C<sub>12</sub>H<sub>9</sub>BrClN<sub>3</sub>O<sub>3</sub> (Cc) by r2SCAN+rVV10 -> effective mass of conduction electrons along a direction inclined 7° to the reciprocal lattice vector a* 8.0 mₑ, electron effective mass at 7° from the c axis 16 mₑ
ScSi<sub>4</sub>B<sub>18</sub>C (C2/m) by r²SCAN -> electron mass 21° off the ab-plane normal 0.75 mₑ, electron m* (∥ b) 0.77 mₑ, effective mass of electrons at an angle of 7° to [10−1] 1.1 mₑ
ordered Na<sub>0.75</sub>Li<sub>0.25</sub>F (Cmmm) by r²SCAN -> effective mass of electrons along the crystallographic c axis 0.62 mₑ, electron m* (∥ b) 0.63 mₑ, electron effective mass along [100] 0.63 mₑ
Cs<sub>4</sub>GeTe<sub>6</sub> (P2<sub>1</sub>/c) by r2SCAN+rVV10 -> electron m* (∥ b) 0.67 mₑ, effective electron mass along a* 1.1 mₑ, effective mass of electrons along the crystallographic c axis 1.5 mₑ
MoO<sub>2</sub>IBr (Cc) by r2SCAN+rVV10 -> effective mass of electrons along the crystallographic c axis 0.29 mₑ, effective electron mass along a* 1.8 mₑ, electron m* (∥ b) 6.4 mₑ
C<sub>2</sub>H<sub>10</sub>BGa (P2<sub>1</sub>2<sub>1</sub>2<sub>1</sub>) by r2SCAN+rVV10 -> electron m* (∥ b) 2.7 mₑ, electron effective mass along [100] 5.4 mₑ, effective mass of electrons along the crystallographic c axis 6.5 mₑ
Na<sub>3</sub>ScTi<sub>2</sub>Se<sub>6</sub> (C2/m) by r²SCAN -> electron m* (∥ b) 0.62 mₑ, effective mass of electrons at an angle of 2° to [101] 1.1 mₑ, effective mass of electrons at an angle of 3° to [10−1] 10 mₑ
CsCuPuTe<sub>3</sub> (Cmcm) by r2SCAN+rVV10 -> electron effective mass along [100] 3.7 mₑ, effective mass of electrons along the crystallographic c axis 7.5 mₑ
CrGeS3 (P21/m) by r2SCAN+rVV10 -> electron m* (∥ b) 1.8 mₑ, effective mass of conduction electrons along a direction inclined 6° to the reciprocal lattice vector a* 2.9 mₑ, electron effective mass at 6° from the c axis 11 mₑ
(NH<sub>4</sub>)<sub>2</sub>TiF<sub>5</sub> (Pnma) by r2SCAN+U+rVV10 -> electron m* (∥ b) 8.5 mₑ
CrSn2F6 (C2/c) by r2SCAN+U+rVV10 -> effective mass of conduction electrons along a direction inclined 19° to the reciprocal lattice vector a* 1.6 mₑ, electron effective mass at 19° from the c axis 3.5 mₑ, electron m* (∥ b) 5.9 mₑ
CsPb<sub>2</sub>O<sub>4</sub> (R3m) by r²SCAN -> electron eff. mass (ab plane) 0.70 mₑ, effective mass of electrons along the crystallographic c axis 24 mₑ
K(H<sub>2</sub>)(SH) (Pmc2<sub>1</sub>) by r2SCAN+rVV10 -> electron effective mass along [100] 0.82 mₑ, effective mass of electrons along the crystallographic c axis 1.6 mₑ, electron m* (∥ b) 6.1 mₑ
ordered Hg<sub>0.5</sub>Cd<sub>0.5</sub>Se (Pmn2<sub>1</sub>) by r2SCAN+rVV10 -> electron effective mass along [100] 0.031 mₑ, electron m* (∥ b) 0.035 mₑ, effective mass of electrons along the crystallographic c axis 0.039 mₑ
monoclinic rubidium chromium uranium sulfide Rb₂Cr₂US₆ (C2/m, #12) by r2SCAN+rVV10 -> electron effective mass along [100] 0.81 mₑ, electron m* (∥ b) 0.83 mₑ, electron effective mass perpendicular to the ab plane 5.2 mₑ
B3AsO6 (C2/c) by r²SCAN -> effective mass of electrons along the crystallographic c axis 1.6 mₑ, effective electron mass along a* 1.7 mₑ, electron m* (∥ b) 2.6 mₑ
CsLiP2O6 (Fdd2) by r²SCAN -> effective mass of electrons along the crystallographic c axis 0.51 mₑ, electron effective mass along [100] 0.52 mₑ, electron m* (∥ b) 0.52 mₑ
Cs<sub>3</sub>Sr<sub>2</sub>Cl<sub>7</sub> (I4/mmm) by r2SCAN+rVV10 -> electron eff. mass (ab plane) 0.43 mₑ, effective mass of electrons along the crystallographic c axis 0.52 mₑ
LiCoN (Pnma) by r²SCAN -> electron m* (∥ b) 0.62 mₑ, electron effective mass along [100] 2.0 mₑ, effective mass of electrons along the crystallographic c axis 2.1 mₑ
RbBr<sub>6</sub>Cl (P1) by r2SCAN+rVV10 -> effective mass of conduction electrons along a direction inclined 22° to the reciprocal lattice vector a* 6.6 mₑ, effective mass of electrons at an angle of 18° to [1−1−1] 16 mₑ
Tl3Mn2VF9 (P-3m1) by r2SCAN+U -> electron eff. mass (ab plane) 0.48 mₑ, effective mass of electrons along the crystallographic c axis 0.47 mₑ
KTaB<sub>2</sub>O<sub>6</sub> (Pmn2<sub>1</sub>) by r²SCAN -> electron m* (∥ b) 0.65 mₑ, effective mass of electrons along the crystallographic c axis 1.9 mₑ, electron effective mass along [100] 3.2 mₑ
Rb<sub>2</sub>BaOsO<sub>4</sub> (I-4) by r²SCAN -> electron eff. mass (ab plane) 1.1 mₑ, effective mass of electrons along the crystallographic c axis 1.6 mₑ
BaScReO<sub>6</sub> (P312) by r²SCAN -> electron eff. mass (ab plane) 2.5 mₑ, effective mass of electrons along the crystallographic c axis 1.6 mₑ
LiPaSeS<sub>2</sub> (P2<sub>1</sub>/m) by r²SCAN -> electron m* (∥ b) 4.8 mₑ, effective mass of electrons along the crystallographic c axis 7.0 mₑ, effective electron mass along a* 38 mₑ
CrOF (Pmmn) by r2SCAN+U+rVV10 -> electron m* (∥ b) 0.61 mₑ, electron effective mass along [100] 7.0 mₑ
C16H20O2 (P-1) by r2SCAN+rVV10 -> conduction-band effective mass at 6° from the a axis 2.5 mₑ, electron effective mass at 4° from the normal to the ac plane 12 mₑ, electron effective mass at 7° from the c axis 32 mₑ
Bi<sub>3</sub>In<sub>5</sub>S<sub>12</sub> (C2/m) by r²SCAN -> electron m* (∥ b) 0.41 mₑ, electron effective mass at 7° from the c axis 1.6 mₑ, effective mass of conduction electrons along a direction inclined 7° to the reciprocal lattice vector a* 5.2 mₑ
BiSe<sub>2</sub> (bismuth diselenide) (C2/m) by r2SCAN+rVV10 -> electron effective mass at 4° from the c axis 0.11 mₑ, electron m* (∥ b) 0.59 mₑ, effective mass of conduction electrons along a direction inclined 4° to the reciprocal lattice vector a* 0.79 mₑ
C18H12N4O4 (P-1) by r2SCAN+rVV10 -> electron effective mass at 14° from the b axis 6.0 mₑ, electron mass 15° off the ab-plane normal 9.1 mₑ, effective mass of conduction electrons along a direction inclined 5° to the reciprocal lattice vector a* 11 mₑ
Ag<sub>2</sub>CrTi<sub>2</sub>S<sub>6</sub> (C2/m) by r²SCAN -> electron effective mass along [100] 0.74 mₑ, electron effective mass perpendicular to the ab plane 1.7 mₑ, electron m* (∥ b) 2.7 mₑ